tetragonal pentamolybdenum trisilicide (I4/mcm, No. 140); linear response in r2SCAN; electron-phonon coupling strength from r²SCAN with any correction for spin-orbit interaction: 0.48